crystal & symmetry & theory & onset of strong absorption (10 per μm) [eV] & reflectance at 589 nm [%] & refractive index at 589 nm & extinction coefficient at 589 nm & refractive index at 193 nm & extinction coefficient at 193 nm \\
\hline
BaHfN2O8 & P-3m1 & DD-RSH-CAM & 8.275 & 6.088 & 1.655 & 0.000 & 1.810 & 0.000 \\
Mg2Pb3S3Se2 & R-3m & r2SCAN meta-GGA & 2.595 & 33.84 & 3.780 & 0.065 & 1.259 & 1.612 \\